| crystal | symmetry | theory | unit cell volume (Z = 1) [Å³] |
|---|---|---|---|
| Nb₄VRu₅ | P4/mmm | PBEsol | 150.1 |